VNaK$_{3}$Cl$_{6}$ [R$\bar{3}$c, #167] by r2SCAN+U+rVV10 → ΔE$_{hull}$ 0.0 meV/atom, ρ 2.40 g/cm^3
o-terbium manganite by r2SCAN0 → formation energy from the elements -3.06 eV/atom
FeRuSi4 [Pmma], 2 + 2 superlattice by rMS-RPBEl → formation energy from the elements -0.37 eV/atom
columbite magnesium niobate, at 300 K by r2SCAN meta-GGA → third-order force as a percentage of the second-order force for classical thermal displacements 14, four-phonon percentage of the total scattering rate of heat-carrying phonons 3, off-diagonal contribution to lattice thermal conductivity in percent 10
gamma-titanium aluminide [P4/mmm, #123] by rVV10 → net magnetic moment μ 0.00 μB/atom
Sr2FeGeO6 [Fm-3m] by r2SCAN+U → bulk modulus B 137 GPa
V$_{2}$Gd$_{5}$O$_{12}$ [C2, #5], at 300 K by r2SCAN+U → ω at 50% κ$_{ph}$ accumulation 57 1/cm, ω at 90% κ$_{ph}$ accumulation 134 1/cm
NiPtIrSi$_{3}$ [Pmm2, #25] by DFT-LDA (remark: doubtful: it includes the strain energy of another functional's geometry) → formation energy from the elements -0.42 eV/atom
CH$_{8}$CuN$_{2}$O$_{5}$P$_{2}$ [C2/c, #15] by HSE06 hybrid DFT → largest sphere-integrated Cu moment magnitude 0.79 μ_B
Al$_{8}$Mn$_{4}$U [I4/mmm, #139] by r2SCAN meta-GGA → principal component of the electric field gradient at the manganese site -5.85 ×10²¹ V/m², EFG asymmetry parameter η at the Mn site 0.32, absolute value of the nuclear quadrupole coupling constant of manganese 46.6 MHz, highest Mn NQR frequency 13.7 MHz
RbCsS$_{2}$ [Pnma, #62] by r2SCAN+rVV10 → V/N 36.4 Å³/atom
thallium tetrafluoroaluminate [P4/mmm, #123] by BEEF-vdW → calculated minimum direct band gap 4.671 eV
Zn$_{8}$Cu$_{4}$Sc [I4/mmm, #139] by r2SCAN meta-GGA → elastic stiffness C11 216 GPa, elastic stiffness C12 55.1 GPa, elastic stiffness C13 77.1 GPa, elastic stiffness C33 180 GPa, elastic stiffness C44 42.5 GPa, elastic stiffness C66 27.0 GPa
LaTaSi2N4S [P-6c2] by r2SCAN meta-GGA → V/N 15.1 Å³/atom
Bi$_{2}$GaBa$_{7}$O$_{2}$ [I4/mmm, #139] by r2SCAN meta-GGA → a-axis length 5.349 angstrom, cell length c 29.51 angstrom, ρ 5.825 g/cm^3, mean nearest-neighbor separation 2.995 angstrom, smallest interatomic separation 2.675 angstrom
Lu2NbVO8 [C2] by HSE06+BSE (remark: doubtful) → exciton binding energy (lowest direct state) 0.769 eV, BSE refractive index at 589 nm 2.323
EuRb$_{4}$I$_{6}$ [R$\bar{3}$c, #167] by r2SCAN+rVV10 → ΔE$_{hull}$ 0.0 meV/atom, cohesive energy 3.07 eV/atom, ρ 4.14 g/cm^3, DFT+SOC formation energy -1.745 eV/atom
Y$_{8}$As$_{4}$P$_{3}$S [R$\bar{3}$m, #166] by r2SCAN meta-GGA → PDOS(E$_{F}$) of yttrium 4d orbitals per eV per atom of Y 0.22, PDOS(E$_{F}$) of arsenic 4s orbitals per eV per atom of As 0.001, PDOS(E$_{F}$) of arsenic 4p orbitals per eV per atom of As 0.051, PDOS(E$_{F}$) of phosphorus 3p orbitals per eV per atom of P 0.047, PDOS(E$_{F}$) of sulfur 3p orbitals per eV per atom of S 0.028
Ce$_{3}$S$_{4}$ [I$\bar{4}$3d, #220] by r2SCAN meta-GGA → cohesive energy 5.79 eV/atom, ρ 5.57 g/cm^3; vs experiment: cohesive energy 987.7 kcal/mol, or 6.1187 eV per atom, density 5.51 g/cm³ (293 K)
MgBa$_{2}$N$_{6}$C$_{6}$O$_{6}$ [R$\bar{3}$, #148] by r2SCAN meta-GGA → lowest zone-center optical phonon frequency (negative if imaginary) 84.87 1/cm
BiGaSc$_{2}$ [Cmcm, #63] by r2SCAN meta-GGA → real relative permittivity (n² − k²) at 633 nm 5.0, imaginary part of the relative permittivity at 633 nm 20
SnPdAu$_{2}$ [P4/mmm, #123] by r2SCAN meta-GGA → principal component of the electric field gradient at the palladium site -6.90 ×10²¹ V/m², EFG asymmetry parameter η at the Pd site 0.00, absolute value of the nuclear quadrupole coupling constant of palladium 110 MHz, highest Pd NQR frequency 33.0 MHz, principal component of the electric field gradient at the tin site 4.56 ×10²¹ V/m², EFG asymmetry parameter η at the Sn site 0.00
CoZnON [P4/nmm, #129] by r2SCAN meta-GGA → net magnetic moment μ 0.00 μB/atom
TiTaVO6 [P42nm] by Meep, on r2SCAN+U with the gap of HSE06 → wire-grid polarizer extinction ratio at 193 nm 38.2 dB, wire-grid transmittance T at λ = 193 nm 26 %
α-zirconium [P6$_{3}$/mmc, #194], no spin by r2SCAN meta-GGA → ρ 6.45 g/cm^3, cohesive energy 5.68 eV/atom, electronic DOS g(E$_{F}$) 0.764 per eV per atom; vs experiment: Zr (P63/mmc): cohesive energy 609 kJ/mol (atomisation enthalpy); Zr (hexagonal, P63/mmc): density 6.506 g/cm³ (293 K)
Ni$_{3}$Pt [R$\bar{3}$m, #166], +4.5% shear strain between [1-100] and [0001] by MEAM (force field) → lowest zone-center optical phonon frequency (negative if imaginary) 77.26 1/cm
a-Si$_{0.52}$Mg$_{0.48}$O$_{1.52}$ by r2SCAN+rVV10 (remark: a learned potential made the glass) → mass density 2.769 g/cm^3, Young's modulus E 97.342 GPa, mean cationic coordination number ⟨CN⟩ 4.420, average bond length 1.838 angstrom, formation energy E$_{f}$ -2.987 eV/atom
C$_{6}$H$_{6}$N$_{4}$O$_{2}$ [P$\bar{1}$, #2], -1% biaxial strain in the (100) plane by HISS → calculated band-gap energy 4.60 eV
PdCu6Ge [P-6m2] by r2SCAN meta-GGA → a-axis length 5.203 angstrom, cell length c 4.216 angstrom, ρ 9.412 g/cm^3, mean nearest-neighbor separation 2.566 angstrom
PaCoO$_{4}$ [P4/nbm, #125] by r2SCAN+U → energy separation to the next valence band of the same spin 0.00 eV
Nb$_{3}$Bi$_{5}$O$_{15}$ [Pnc2, #30], (010) face, top layer O, then a half-occupied layer of O and O, from the bulk band edges by r2SCAN+rVV10 → CBM depth below vacuum 5.23 eV
PtInTaO6 [P42nm] by r2SCAN meta-GGA → bulk modulus 230 GPa